Calculated properties

We ran r²SCAN with spin–orbit coupling on Hf2InC MAX phase (P63/mmc) (remark: The undoped crystal's own electrons and holes change the coefficient by 10 μV/K or more up to 10²¹ per cm³ at 300 K, up to 10²¹ at 600 K and up to 10²¹ at 900 K, and the second set's often at heavier doping and lower temperature too. Those values hang on the overlap, and on giving electrons and holes the same relaxation time. r2SCAN can close a real gap) and found that its σ/τ (undoped, 300 K) is 340 ×10¹⁸ per Ω m s, its σ/τ (undoped, 600 K) is 340 ×10¹⁸ per Ω m s and its σ/τ (undoped, 900 K) is 350 ×10¹⁸ per Ω m s.
When Sr$_3$Al$_2$Si$_2$ (Immm, No. 71) is calculated with HSE06 with spin–orbit coupling, the conductivity-to-relaxation-time ratio (undoped, a direction, 300 K) is 200 ×10¹⁸ per Ω m s, the conductivity-to-relaxation-time ratio (undoped, a direction, 600 K) is 200 ×10¹⁸ per Ω m s, the conductivity-to-relaxation-time ratio (undoped, a direction, 900 K) is 200 ×10¹⁸ per Ω m s, the intrinsic b-axis conductivity normalised by the relaxation time τ at 300 K is 160 ×10¹⁸ per Ω m s, the intrinsic b-axis conductivity normalised by the relaxation time τ at 600 K is 160 ×10¹⁸ per Ω m s and the intrinsic b-axis conductivity normalised by the relaxation time τ at 900 K is 160 ×10¹⁸ per Ω m s.
When AgMg$_2$InTe$_4$ (I-42m, No. 121) is calculated with r²SCAN with spin–orbit coupling, the conductivity-to-relaxation-time ratio (undoped, a direction, 900 K) is 0.00062 ×10¹⁸ per Ω m s and the intrinsic σ/τ along c at 900 K is 0.00049 ×10¹⁸ per Ω m s.
We ran r²SCAN with spin–orbit coupling on BaCaMgBi$_2$ (Cmc2$_1$, No. 36) (remark: The undoped crystal's own electrons and holes change the coefficient by 10 μV/K or more up to 10¹⁸ per cm³ at 300 K, up to 10¹⁹ at 600 K and up to 10²⁰ at 900 K, and the second set's often at heavier doping and lower temperature too. Those values, of which some even have their sign reversed, hang on the gap, and on giving electrons and holes the same relaxation time. r2SCAN usually makes a gap too narrow. HSE06 gives these bands a gap of 0.11 eV) and found that its intrinsic σ/τ along c at 300 K is 0.32 ×10¹⁸ per Ω m s, its intrinsic σ/τ along c at 600 K is 1.3 ×10¹⁸ per Ω m s and its intrinsic σ/τ along c at 900 K is 2.7 ×10¹⁸ per Ω m s.
When In$_2$GeTe (I-42d, No. 122) is calculated with r²SCAN with spin–orbit coupling (remark: The undoped crystal's own electrons and holes change the coefficient by 10 μV/K or more up to 10¹⁸ per cm³ at 300 K, up to 10¹⁹ at 600 K and up to 10¹⁹ at 900 K, and the second set's often at heavier doping and lower temperature too. Those values, of which some even have their sign reversed, hang on the gap, and on giving electrons and holes the same relaxation time. r2SCAN usually makes a gap too narrow. HSE06 gives these bands a gap of 0.36 eV), the σ/τ (undoped, 300 K) is 0.085 ×10¹⁸ per Ω m s, the σ/τ (undoped, 600 K) is 0.53 ×10¹⁸ per Ω m s and the σ/τ (undoped, 900 K) is 1.3 ×10¹⁸ per Ω m s.
When B20 PdGa is calculated with r²SCAN with spin–orbit coupling (remark: The undoped crystal's own electrons and holes change the coefficient by 10 μV/K or more up to 10²¹ per cm³ at 300 K, up to 10²¹ at 600 K and up to 10²¹ at 900 K, and the second set's often at heavier doping and lower temperature too. Those values hang on the overlap, and on giving electrons and holes the same relaxation time. HSE06 gives these bands no gap), the σ/τ (undoped, 300 K) is 430 ×10¹⁸ per Ω m s, the σ/τ (undoped, 600 K) is 440 ×10¹⁸ per Ω m s and the σ/τ (undoped, 900 K) is 440 ×10¹⁸ per Ω m s.
We ran HSE06 with spin–orbit coupling on Sb$_2$Te$_2$Se (R3m, No. 160) and found that its conductivity-to-relaxation-time ratio (undoped, a direction, 600 K) is 0.25 ×10¹⁸ per Ω m s, its conductivity-to-relaxation-time ratio (undoped, a direction, 900 K) is 1.4 ×10¹⁸ per Ω m s, its intrinsic σ/τ along c at 600 K is 0.073 ×10¹⁸ per Ω m s and its intrinsic σ/τ along c at 900 K is 0.49 ×10¹⁸ per Ω m s.
When dicopper tin trisulfide (Cu$_2$SnS$_3$) (Cmc2$_1$, No. 36) is calculated with r²SCAN with spin–orbit coupling (remark: The undoped crystal's own electrons and holes change the coefficient by 10 μV/K or more up to 10¹⁹ per cm³ at 300 K, up to 10²⁰ at 600 K and up to 10²⁰ at 900 K, and the second set's often at heavier doping and lower temperature too. Those values, of which some even have their sign reversed, hang on the gap, and on giving electrons and holes the same relaxation time. r2SCAN usually makes a gap too narrow. HSE06 gives these bands a gap of 0.70 eV), the intrinsic σ/τ along c at 300 K is 0.64 ×10¹⁸ per Ω m s, the intrinsic σ/τ along c at 600 K is 2.1 ×10¹⁸ per Ω m s and the intrinsic σ/τ along c at 900 K is 4.2 ×10¹⁸ per Ω m s.
We ran r²SCAN with spin–orbit coupling on CuC$_2$NH$_2$Br (P-1, No. 2) (remark: The undoped crystal's own electrons and holes change the coefficient by 10 μV/K or more up to 10¹⁹ per cm³ at 900 K, and the second set's often at heavier doping and lower temperature too. Those values hang on the gap, and on giving electrons and holes the same relaxation time. r2SCAN usually makes a gap too narrow. HSE06 gives these bands a gap of 2.04 eV) and found that its relaxation-time-normalized electrical conductivity of the undoped crystal along its most conductive axis at 600 K is 0.0011 ×10¹⁸ per Ω m s, its relaxation-time-normalized electrical conductivity of the undoped crystal along its most conductive axis at 900 K is 0.041 ×10¹⁸ per Ω m s, its intrinsic conductivity per relaxation time σ/τ at 600 K along the second most conductive axis is 0.00084 ×10¹⁸ per Ω m s, its intrinsic conductivity per relaxation time σ/τ at 900 K along the second most conductive axis is 0.030 ×10¹⁸ per Ω m s, its smallest eigenvalue of the σ/τ tensor at zero doping and 600 K is 0.00020 ×10¹⁸ per Ω m s and its smallest eigenvalue of the σ/τ tensor at zero doping and 900 K is 0.0075 ×10¹⁸ per Ω m s.
When TaS$_5$ (P2$_1$/m, No. 11) is calculated with r²SCAN with spin–orbit coupling (remark: The undoped crystal's own electrons and holes change the coefficient by 10 μV/K or more up to 10²¹ per cm³ at 300 K, up to 10²¹ at 600 K and up to 10²¹ at 900 K, and the second set's often at heavier doping and lower temperature too. Those values, of which some even have their sign reversed, hang on the overlap, and on giving electrons and holes the same relaxation time. r2SCAN can close a real gap. HSE06 gives these bands no gap), the σ/τ (undoped, 300 K) is 140 ×10¹⁸ per Ω m s, the σ/τ (undoped, 600 K) is 140 ×10¹⁸ per Ω m s and the σ/τ (undoped, 900 K) is 140 ×10¹⁸ per Ω m s.
When RuGa$_2$ (Fddd, No. 70) is calculated with r²SCAN with spin–orbit coupling (remark: The undoped crystal's own electrons and holes change the coefficient by 10 μV/K or more up to 10¹⁹ per cm³ at 600 K and up to 10¹⁹ at 900 K, and the second set's often at heavier doping and lower temperature too. Those values hang on the gap, and on giving electrons and holes the same relaxation time. HSE06 gives these bands a gap of 0.59 eV), the conductivity-to-relaxation-time ratio (undoped, a direction, 300 K) is 0.027 ×10¹⁸ per Ω m s, the conductivity-to-relaxation-time ratio (undoped, a direction, 600 K) is 0.86 ×10¹⁸ per Ω m s, the conductivity-to-relaxation-time ratio (undoped, a direction, 900 K) is 3.3 ×10¹⁸ per Ω m s, the intrinsic b-axis conductivity normalised by the relaxation time τ at 300 K is 0.013 ×10¹⁸ per Ω m s, the intrinsic b-axis conductivity normalised by the relaxation time τ at 600 K is 0.44 ×10¹⁸ per Ω m s and the intrinsic b-axis conductivity normalised by the relaxation time τ at 900 K is 1.9 ×10¹⁸ per Ω m s.
When CdBeTe$_2$ (Cm, No. 8) is calculated with r²SCAN with spin–orbit coupling, the relaxation-time-normalized electrical conductivity of the undoped crystal along its most conductive axis at 900 K is 4.8e-05 ×10¹⁸ per Ω m s, the intrinsic conductivity per relaxation time σ/τ at 900 K along the second most conductive axis is 4.4e-05 ×10¹⁸ per Ω m s and the smallest eigenvalue of the σ/τ tensor at zero doping and 900 K is 1.2e-05 ×10¹⁸ per Ω m s.
We ran r²SCAN with spin–orbit coupling on 2-manganese tetraphosphide (remark: The undoped crystal's own electrons and holes change the coefficient by 10 μV/K or more up to 10¹⁸ per cm³ at 600 K and up to 10²⁰ at 900 K, and the second set's often at heavier doping and lower temperature too. Those values, of which some even have their sign reversed, hang on the gap, and on giving electrons and holes the same relaxation time. r2SCAN usually makes a gap too narrow. HSE06 gives these bands a gap of 1.52 eV) and found that its σ/τ (undoped, 300 K) is 1.1e-05 ×10¹⁸ per Ω m s, its σ/τ (undoped, 600 K) is 0.019 ×10¹⁸ per Ω m s and its σ/τ (undoped, 900 K) is 0.31 ×10¹⁸ per Ω m s.
We ran HSE06 with spin–orbit coupling on BaCdAsF (P4/nmm, No. 129) and found that its conductivity-to-relaxation-time ratio (undoped, a direction, 900 K) is 0.00065 ×10¹⁸ per Ω m s and its intrinsic σ/τ along c at 900 K is 4.4e-05 ×10¹⁸ per Ω m s.
We ran HSE06 with spin–orbit coupling on BaRh2Si9 (C2/c) and found that its smallest eigenvalue of the σ/τ tensor at zero doping and 300 K is 0.0018 ×10¹⁸ per Ω m s, its smallest eigenvalue of the σ/τ tensor at zero doping and 600 K is 0.14 ×10¹⁸ per Ω m s and its smallest eigenvalue of the σ/τ tensor at zero doping and 900 K is 0.81 ×10¹⁸ per Ω m s.
We ran HSE06 with spin–orbit coupling on Li$_2$CuAs (P6$_3$/mmc, No. 194) and found that its σ/τ (undoped, 300 K) is 40 ×10¹⁸ per Ω m s, its σ/τ (undoped, 600 K) is 44 ×10¹⁸ per Ω m s and its σ/τ (undoped, 900 K) is 50 ×10¹⁸ per Ω m s.
We ran r²SCAN with spin–orbit coupling on CdAs2 (I4122) (remark: The undoped crystal's own electrons and holes change the coefficient by 10 μV/K or more up to 10¹⁸ per cm³ at 600 K and up to 10¹⁹ at 900 K, and the second set's often at heavier doping and lower temperature too. Those values, of which some even have their sign reversed, hang on the gap, and on giving electrons and holes the same relaxation time. r2SCAN usually makes a gap too narrow. HSE06 gives these bands a gap of 0.93 eV) and found that its σ/τ (undoped, 300 K) is 5.6e-06 ×10¹⁸ per Ω m s, its σ/τ (undoped, 600 K) is 0.011 ×10¹⁸ per Ω m s and its σ/τ (undoped, 900 K) is 0.18 ×10¹⁸ per Ω m s.
We ran r²SCAN with spin–orbit coupling on lead(IV) sulfide (PbS$_2$) (I4/mcm, No. 140) (remark: The undoped crystal's own electrons and holes change the coefficient by 10 μV/K or more up to 10¹⁸ per cm³ at 300 K, up to 10¹⁹ at 600 K and up to 10¹⁹ at 900 K, and the second set's often at heavier doping and lower temperature too. Those values, of which some even have their sign reversed, hang on the gap, and on giving electrons and holes the same relaxation time. r2SCAN usually makes a gap too narrow. HSE06 gives these bands a gap of 0.25 eV) and found that its conductivity-to-relaxation-time ratio (undoped, a direction, 300 K) is 0.45 ×10¹⁸ per Ω m s, its conductivity-to-relaxation-time ratio (undoped, a direction, 600 K) is 1.6 ×10¹⁸ per Ω m s, its conductivity-to-relaxation-time ratio (undoped, a direction, 900 K) is 3.3 ×10¹⁸ per Ω m s, its intrinsic σ/τ along c at 300 K is 0.55 ×10¹⁸ per Ω m s, its intrinsic σ/τ along c at 600 K is 2.1 ×10¹⁸ per Ω m s and its intrinsic σ/τ along c at 900 K is 4.0 ×10¹⁸ per Ω m s.
When hexagonal terbium trihydride is calculated with HSE06, the σ/τ (undoped, 300 K) is 0.0050 ×10¹⁸ per Ω m s, the σ/τ (undoped, 600 K) is 0.18 ×10¹⁸ per Ω m s and the σ/τ (undoped, 900 K) is 0.75 ×10¹⁸ per Ω m s.
When HgCd$_2$Te$_3$ (Cc, No. 9) is calculated with HSE06 with spin–orbit coupling, the σ/τ (undoped, 600 K) is 0.0029 ×10¹⁸ per Ω m s and the σ/τ (undoped, 900 K) is 0.052 ×10¹⁸ per Ω m s.
We ran HSE06 with spin–orbit coupling on distorted antiperovskite Ca$_3$AsN and found that its conductivity-to-relaxation-time ratio (undoped, a direction, 900 K) is 0.00017 ×10¹⁸ per Ω m s, its intrinsic b-axis conductivity normalised by the relaxation time τ at 900 K is 0.00017 ×10¹⁸ per Ω m s and its intrinsic σ/τ along c at 900 K is 0.00016 ×10¹⁸ per Ω m s.
We ran HSE06 with spin–orbit coupling on RbMo3Se3 (P63/m, hexagonal) and found that its σ/τ (undoped, 300 K) is 60 ×10¹⁸ per Ω m s, its σ/τ (undoped, 600 K) is 72 ×10¹⁸ per Ω m s and its σ/τ (undoped, 900 K) is 73 ×10¹⁸ per Ω m s.
When HgCdTe2 (Cm) is calculated with HSE06 with spin–orbit coupling, the σ/τ (undoped, 300 K) is 0.00016 ×10¹⁸ per Ω m s, the σ/τ (undoped, 600 K) is 0.035 ×10¹⁸ per Ω m s and the σ/τ (undoped, 900 K) is 0.25 ×10¹⁸ per Ω m s.
We ran r²SCAN with spin–orbit coupling on delafossite copper gallium oxide (remark: The undoped crystal's own electrons and holes change the coefficient by 10 μV/K or more up to 10¹⁸ per cm³ at 900 K, and the second set's often at heavier doping and lower temperature too. Those values hang on the gap, and on giving electrons and holes the same relaxation time. r2SCAN usually makes a gap too narrow. HSE06 gives these bands a gap of 2.43 eV) and found that its conductivity-to-relaxation-time ratio (undoped, a direction, 900 K) is 0.0069 ×10¹⁸ per Ω m s and its intrinsic σ/τ along c at 900 K is 0.0079 ×10¹⁸ per Ω m s.